| Formula | Symmetry | Method | Remark | Result |
|---|---|---|---|---|
| NpSr$_2$O$_4$ | Pbam, no. 55 | r2SCAN+U | - | net magnetic moment 3.00 μB/formula unit |
| Ti2ZrMoSe3S5 | Cm | r2SCAN+rVV10 | another spin order may be lower | net moment 2.03 μB/formula unit |